First-principles data

According to r²SCAN, BaAg2SiTe4 (space group I-42m) has a cell volume V of 517.4 Å³, a number of formula units Z of 2 and a volume per atom of 32.34 Å³.